Computed values

CdAsP (C2) / BEEF-vdW / unit cell volume: 301.5 Å³ / number of formula units Z: 4